{"formula": "SnZnCu2Se2S2", "sg": "No. 5", "xc": "DFT-r2SCAN", "conventional cell volume [Å³]": 342.2, "number of atoms in the cell": 16}
{"formula": "Zr3Si", "sg": "No. 86", "xc": "DFT-r2SCAN", "volume of the conventional unit cell (Z = 8) [Å³]": 661.8, "volume per atom [Å³]": 20.68}
{"formula": "Ga4CdSb4Se", "sg": "No. 160", "xc": "HSE06+D3", "volume of the conventional unit cell (hexagonal axes, 30 atoms) [Å³]": 830.7}
{"formula": "Sn2Cu2Ca", "sg": "No. 12", "xc": "SevenNet-0 (machine-learned potential)", "volume of the unit cell [Å³]": 216.4, "number of formula units Z": 2}
{"formula": "CaMnBr4Cl2", "sg": "C2", "xc": "r2SCAN+rVV10", "unit-cell volume [Å³]": 451.6, "number of atoms in the cell": 16}
{"formula": "baghdadite (ZrCa3Si2O9)", "xc": "r2SCAN+D4", "unit cell volume (Z = 4) [Å³]": 776.4}
{"formula": "AcTeBr", "sg": "No. 129", "xc": "r2SCAN+rVV10", "cell volume V [Å³]": 197.9, "number of formula units Z": 2}
{"formula": "InCu2ScO4", "sg": "No. 164", "xc": "DFT-r2SCAN", "unit cell volume (Z = 1) [Å³]": 106.3}
{"formula": "BeGe3N3F5", "sg": "No. 162", "xc": "vdW-DF-cx", "volume of the conventional unit cell (Z = 4) [Å³]": 657.6, "volume per atom [Å³]": 13.70}
{"formula": "CdCuAgSiS4", "sg": "No. 82", "xc": "PET-MAD-S 1.6+D3(BJ) (machine-learned potential)", "conventional cell volume [Å³]": 323.6, "number of atoms in the cell": 16}
{"formula": "RaBa4O5", "sg": "P63/mmc", "xc": "r2SCAN+rVV10", "cell volume (Z = 2) [Å³]": 412.8, "volume per atom [Å³]": 20.64}
{"formula": "B2 TiRu", "sg": "Pm-3m", "xc": "DFT-PBEsol", "unit-cell volume (2 atoms) [Å³]": 28.25}
{"formula": "Ni2NaO4", "sg": "No. 166", "xc": "DFT-r2SCAN", "cell volume V (hexagonal axes, 42 atoms) [Å³]": 458.6}
{"formula": "CsCl-type MgAu", "xc": "PET-OMAD-S (machine-learned potential)", "cell volume V (2 atoms) [Å³]": 34.46, "volume per atom [Å³]": 17.23}
{"formula": "TlBiO8N2", "sg": "No. 2", "xc": "r2SCAN+rVV10", "unit cell volume [Å³]": 587.5, "number of formula units Z": 4}
{"formula": "Cu3AgIn", "sg": "Cm", "xc": "DFT-PBEsol", "unit cell volume [Å³]": 142.9, "number of atoms in the cell": 10}
{"formula": "MnAgNa2Br5", "sg": "No. 36", "xc": "r2SCAN+U+rVV10", "unit cell volume [Å³]": 945.4, "number of formula units Z": 4}
{"formula": "CuPtFeCrW4", "sg": "No. 129", "xc": "DFT-r2SCAN", "unit-cell volume [Å³]": 468.8, "number of atoms in the cell": 32, "volume per atom [Å³]": 14.65}
{"formula": "In3PdCu2Y3", "sg": "No. 189", "xc": "DFT-PBEsol", "unit cell volume [Å³]": 185.9, "number of atoms in the cell": 9, "volume per atom [Å³]": 20.65}
{"formula": "NiCr4V5", "sg": "No. 123", "xc": "DFT-PBEsol", "conventional cell volume [Å³]": 119.0, "number of formula units Z": 1}
{"formula": "Rb2Hg3Se4", "sg": "Ibam", "xc": "r2SCAN+rVV10", "unit cell volume (36 atoms) [Å³]": 1094}
{"formula": "InTi2Te4", "sg": "No. 10", "xc": "DFT-PBEsol", "unit-cell volume (Z = 1) [Å³]": 203.6}
{"formula": "Ba4Cu3Ge20", "sg": "Pm-3n", "xc": "r2SCANh", "conventional cell volume (54 atoms) [Å³]": 1216}
{"formula": "MoTa4Ti", "sg": "No. 2", "xc": "N12", "volume of the unit cell (Z = 1) [Å³]": 102.2}
{"formula": "zircon-type LuPO4", "sg": "No. 141", "xc": "DFT-PBEsol", "unit cell volume (24 atoms) [Å³]": 274.8, "volume per atom [Å³]": 11.45}
{"formula": "LaNi2Si", "sg": "R-3m", "xc": "MACE-MPA-0 (machine-learned potential)", "unit cell volume (hexagonal axes) [Å³]": 211.4, "number of atoms in the cell": 12}
{"formula": "Pt2Sr3Ge4", "sg": "No. 12", "xc": "DFT-r2SCAN", "unit cell volume (Z = 2) [Å³]": 442.3, "volume per atom [Å³]": 24.57}
{"formula": "Ti2W2C3Si", "sg": "No. 164", "xc": "DFT-PBEsol", "unit-cell volume (Z = 2) [Å³]": 180.9}
{"formula": "Ga2SeS", "sg": "R3m", "xc": "SevenNet-l3i5+D3(BJ) (machine-learned potential)", "unit-cell volume (hexagonal axes, 24 atoms) [Å³]": 551.6, "volume per atom [Å³]": 22.98}
{"formula": "rock salt AgF", "sg": "No. 225", "xc": "PBE+D3", "volume of the conventional unit cell (8 atoms) [Å³]": 122.1, "volume per atom [Å³]": 15.26}
{"formula": "WO2", "sg": "R3m", "xc": "SevenNet-0+D3(BJ) (machine-learned potential)", "unit cell volume (hexagonal axes) [Å³]": 126.1, "number of atoms in the cell": 9, "volume per atom [Å³]": 14.01}
{"formula": "PtRhMg", "sg": "No. 74", "xc": "DFT-r2SCAN", "cell volume [Å³]": 197.5, "number of formula units Z": 4}